Computed values

InGa4Al (C2/m, no. 12) / r2SCAN / Al quadrupolar coupling constant C_Q (absolute value) 6.13 MHz / highest-frequency Al NQR line 1.73 MHz
Ca2Ni6SiB (R-3m, no. 166) / r2SCAN / B quadrupolar coupling constant C_Q (absolute value) 0.434 MHz / highest-frequency B NQR line 0.217 MHz
La3SI7 (P3m1) / r2SCAN+rVV10 / S quadrupolar coupling constant C_Q (absolute value) 1.14 MHz / highest-frequency S NQR line 0.570 MHz
CsRbGa2As2O7 (Imm2, no. 44) / r2SCAN / Rb quadrupolar coupling constant C_Q (absolute value) 16.8 MHz / highest-frequency Rb NQR line 8.48 MHz / electric field gradient V_zz at Ga -2.69 ×10²¹ V/m² / EFG asymmetry parameter η at the Ga site 0.07 / Ga quadrupolar coupling constant C_Q (absolute value) 11.1 MHz / highest-frequency Ga NQR line 5.57 MHz
V6CrCo (Pm-3, no. 200) / r2SCAN / Cr quadrupolar coupling constant C_Q (absolute value) 0.538 MHz / highest-frequency Cr NQR line 0.270 MHz / electric field gradient V_zz at Co -0.06 ×10²¹ V/m² / EFG asymmetry parameter η at the Co site 0.88 / Co quadrupolar coupling constant C_Q (absolute value) 0.659 MHz / highest-frequency Co NQR line 0.130 MHz
ThTe2Br2 (C2/m) / r2SCAN+rVV10 / Br quadrupolar coupling constant C_Q (absolute value) 72.7 MHz / highest-frequency Br NQR line 41.3 MHz
Ba2Pd4ZnIn3 (P-4m2, no. 115) / r2SCAN / Zn quadrupolar coupling constant C_Q (absolute value) 12.5 MHz / highest-frequency Zn NQR line 3.75 MHz
Ca4ZnGa2 (R-3m, no. 166) / r2SCAN / Ga quadrupolar coupling constant C_Q (absolute value) 3.75 MHz / highest-frequency Ga NQR line 1.88 MHz
CaMg2Bi2 (P-3m1, no. 164) / r2SCAN+rVV10 / Mg quadrupolar coupling constant C_Q (absolute value) 0.205 MHz / highest-frequency Mg NQR line 0.062 MHz / electric field gradient V_zz at Bi 4.72 ×10²¹ V/m² / EFG asymmetry parameter η at the Bi site 0.00 / Bi quadrupolar coupling constant C_Q (absolute value) 48.1 MHz / highest-frequency Bi NQR line 8.02 MHz
InTi2(PO4)3 (R-3c) / r2SCAN+U / Ti quadrupolar coupling constant C_Q (absolute value) 6.04 MHz / highest-frequency Ti NQR line 1.29 MHz / electric field gradient V_zz at P -0.62 ×10²¹ V/m² / EFG asymmetry parameter η at the P site 0.91
ScMgAu4Al2 (R-3m, no. 166) / r2SCAN / Mg quadrupolar coupling constant C_Q (absolute value) 0.243 MHz / highest-frequency Mg NQR line 0.073 MHz / electric field gradient V_zz at Al 0.96 ×10²¹ V/m² / EFG asymmetry parameter η at the Al site 0.00 / Al quadrupolar coupling constant C_Q (absolute value) 3.41 MHz / highest-frequency Al NQR line 1.02 MHz
Rb2MnInBr6 (Fm-3m) / r2SCAN+U+rVV10 / In quadrupolar coupling constant C_Q (absolute value) 14.7 MHz / highest-frequency In NQR line 2.46 MHz / electric field gradient V_zz at Br 28.5 ×10²¹ V/m² / EFG asymmetry parameter η at the Br site 0.00 / Br quadrupolar coupling constant C_Q (absolute value) 213 MHz / highest-frequency Br NQR line 106 MHz
BaScIO6 (P312, no. 149) / r2SCAN / Sc quadrupolar coupling constant C_Q (absolute value) 16.3 MHz / highest-frequency Sc NQR line 3.50 MHz / electric field gradient V_zz at I 0.39 ×10²¹ V/m² / EFG asymmetry parameter η at the I site 0.00 / I quadrupolar coupling constant C_Q (absolute value) 6.47 MHz / highest-frequency I NQR line 1.94 MHz
Ba2MnNbO6 (C2/c, no. 15) / r2SCAN+U / Mn quadrupolar coupling constant C_Q (absolute value) 25.1 MHz / highest-frequency Mn NQR line 7.29 MHz / electric field gradient V_zz at Nb 2.30 ×10²¹ V/m² / EFG asymmetry parameter η at the Nb site 0.20 / Nb quadrupolar coupling constant C_Q (absolute value) 17.8 MHz / highest-frequency Nb NQR line 2.95 MHz
SrIn2P2 (P63/mmc) / r2SCAN+rVV10 / In quadrupolar coupling constant C_Q (absolute value) 195 MHz / highest-frequency In NQR line 32.6 MHz / electric field gradient V_zz at P -2.93 ×10²¹ V/m² / EFG asymmetry parameter η at the P site 0.00
BaLa2Co3O9 (P-3, no. 147) / r2SCAN+U / La quadrupolar coupling constant C_Q (absolute value) 9.75 MHz / highest-frequency La NQR line 2.03 MHz
La2Rh3ZnGa4 (P-4m2, no. 115) / r2SCAN / Zn quadrupolar coupling constant C_Q (absolute value) 2.50 MHz / highest-frequency Zn NQR line 0.749 MHz
Nb2PtZn3 (P63/mmc) / r2SCAN / Zn quadrupolar coupling constant C_Q (absolute value) 8.95 MHz / highest-frequency Zn NQR line 2.50 MHz
BaMg2Ag2In2 (R-3m, no. 166) / r2SCAN / Mg quadrupolar coupling constant C_Q (absolute value) 2.20 MHz / highest-frequency Mg NQR line 0.661 MHz / electric field gradient V_zz at Ag 2.87 ×10²¹ V/m² / EFG asymmetry parameter η at the Ag site 0.00 / electric field gradient V_zz at In -5.91 ×10²¹ V/m² / EFG asymmetry parameter η at the In site 0.00
Hf2TiNiPd3As4 (Pm) / r2SCAN / Ni quadrupolar coupling constant C_Q (absolute value) 13.9 MHz / highest-frequency Ni NQR line 6.97 MHz
BiGaAlSe4 (P4/nnc, no. 126) / r2SCAN+rVV10 / Ga quadrupolar coupling constant C_Q (absolute value) 6.88 MHz / highest-frequency Ga NQR line 3.48 MHz / electric field gradient V_zz at Al -0.60 ×10²¹ V/m² / EFG asymmetry parameter η at the Al site 0.00 / Al quadrupolar coupling constant C_Q (absolute value) 2.14 MHz / highest-frequency Al NQR line 0.641 MHz
LaCo6Si6 (P6/mmm, no. 191) / r2SCAN / Co quadrupolar coupling constant C_Q (absolute value) 14.9 MHz / highest-frequency Co NQR line 3.17 MHz
Ta3VMo (C2/m, no. 12) / r2SCAN / Mo quadrupolar coupling constant C_Q (absolute value) 0.279 MHz / highest-frequency Mo NQR line 0.082 MHz
SrMnInCl5 (C2/c, no. 15) / r2SCAN+U+rVV10 / Mn quadrupolar coupling constant C_Q (absolute value) 14.3 MHz / highest-frequency Mn NQR line 3.96 MHz / electric field gradient V_zz at In 6.89 ×10²¹ V/m² / EFG asymmetry parameter η at the In site 0.56 / In quadrupolar coupling constant C_Q (absolute value) 129 MHz / highest-frequency In NQR line 20.9 MHz